CoNiS4 (P2_1/c) by r²SCAN → Ni 3d partial density of states at the Fermi level per eV per Ni atom 0.058, Co 3d partial density of states at the Fermi level per eV per Co atom 0.42, S 3p partial density of states at the Fermi level per eV per S atom 0.11
Ni2S3 (R-3) by r²SCAN → Ni 3d partial density of states at the Fermi level per eV per Ni atom 0.32, S 3p partial density of states at the Fermi level per eV per S atom 0.28
AgBaGe2In (I-4m2) by r²SCAN → Ba 5d partial density of states at the Fermi level per eV per Ba atom 0.19, Ag 4d partial density of states at the Fermi level per eV per Ag atom 0.039, In 5s partial density of states at the Fermi level per eV per In atom 0.088, In 5p partial density of states at the Fermi level per eV per In atom 0.10, Ge 4s partial density of states at the Fermi level per eV per Ge atom 0.040, Ge 4p partial density of states at the Fermi level per eV per Ge atom 0.20
AlMgPt2Sr (I-4m2) by r²SCAN → Sr 4d partial density of states at the Fermi level per eV per Sr atom 0.36, Pt 5d partial density of states at the Fermi level per eV per Pt atom 0.20, Al 3p partial density of states at the Fermi level per eV per Al atom 0.57
Cu2SBr2 (C2/m) by r²SCAN → Cu 3d partial density of states at the Fermi level per eV per Cu atom 0.57, S 3p partial density of states at the Fermi level per eV per S atom 1.05, Br 4p partial density of states at the Fermi level per eV per Br atom 0.24
Al3InLa2Zn4 (P-4m2) by r²SCAN → La 5d partial density of states at the Fermi level per eV per La atom 0.61, La 4f partial density of states at the Fermi level per eV per La atom 0.072, Zn 3d partial density of states at the Fermi level per eV per Zn atom 0.010, In 5s partial density of states at the Fermi level per eV per In atom 0.027, In 5p partial density of states at the Fermi level per eV per In atom 0.23, Al 3p partial density of states at the Fermi level per eV per Al atom 0.27
GeLa3Pt8 (R3m) by r²SCAN → La 5d partial density of states at the Fermi level per eV per La atom 0.40, La 4f partial density of states at the Fermi level per eV per La atom 0.053, Pt 5d partial density of states at the Fermi level per eV per Pt atom 0.29, Ge 4s partial density of states at the Fermi level per eV per Ge atom 0.016, Ge 4p partial density of states at the Fermi level per eV per Ge atom 0.44
Sc4NiGa12 (Im-3m) by r²SCAN → Sc 3d partial density of states at the Fermi level per eV per Sc atom 0.42, Ni 3d partial density of states at the Fermi level per eV per Ni atom 0.18, Ga 4s partial density of states at the Fermi level per eV per Ga atom 0.043, Ga 4p partial density of states at the Fermi level per eV per Ga atom 0.12